Simulation summary

At the r2SCAN+rVV10 level, K2NiF4-type Ba$_2$SnO$_4$ shows a net magnetic moment of 0.00 μB per formula unit.

According to r2SCANh, B1 ScN has a net magnetic moment of 0.00 μB per formula unit.

According to r2SCAN, Ba$_3$HfTiMnO$_9$ in P3m1 (remark: another spin order may be lower) has a net magnetic moment of 3.0 μB per formula unit.

At the r2SCAN level, IrOF$_4$ in P$\bar{1}$ shows a net magnetic moment of 0.00 μB per formula unit.

At the r2SCAN level, Gd2Mn2O7 in P21 (remark: the magnetic order is undecided) shows a net magnetic moment of 6.50 μB per formula unit.

At the r2SCAN+rVV10 level, CoSn$_6$IrF$_6$ in R$\bar{3}$ shows a net magnetic moment of 0.00 μB per formula unit.

According to r2SCAN, RbKSrWO5 in C2/m has a net magnetic moment of 0.00 μB per formula unit.

At the PBEsol level, HfZrTi$_2$V$_2$Ru$_2$ in P$\bar{4}$m2 shows a net magnetic moment of 0.00 μB per formula unit.

At the PBE level, WMoCo6 in P-6m2 (remark: other calculations of this phase find no net moment) shows a net magnetic moment of 1.84 μB per formula unit.

At the PBEsol level, Sc₂TcZn in #225 shows a net magnetic moment of 0.00 μB per formula unit.

At the r2SCAN level, Cr5Co in Cmmm (remark: doubtful; another spin order may be lower) shows a net magnetic moment of 3.12 μB per formula unit.

According to r2SCAN+U, Ca$_2$HfVO$_6$ in P2$_1$/c has a net magnetic moment of 1.0 μB per formula unit.

According to B3LYP, NaCu$_{15}$Al$_{16}$Se$_{24}$S$_8$ in P1 has a net magnetic moment of 0.00 μB per formula unit.

At the r2SCAN level, Ta$_5$B$_2$C$_4$ in P$\bar{6}$m2 shows a net magnetic moment of 0.00 μB per formula unit.

At the PBEsol+U level, CsNiF$_3$ in Pm$\bar{3}$m shows a net magnetic moment of 0.00 μB per formula unit.

At the r2SCAN level, BaPa2TiN5 in Immm shows a net magnetic moment of 0.00 μB per formula unit.

At the r2SCAN level, MnNi2 in Cmmm (remark: the magnetic order is undecided) shows a net magnetic moment of 4.87 μB per formula unit.

According to r2SCAN, TlZn3GaO6 in R3m has a net magnetic moment of 0.00 μB per formula unit.

At the r2SCAN level, TiBe$_2$Si$_2$ in P$\bar{3}$m1 shows a net magnetic moment of 0.00 μB per formula unit.

According to r2SCAN, Ca$_2$MnAsN in P4/mmm has a net magnetic moment of 0.00 μB per formula unit.